Computed values

compound & symmetry & functional & volume of the conventional unit cell [Å³] & number of atoms in the cell \\
\hline
NaInSe & P4/mmm & DFT-PBE & 95.11 & 3 \\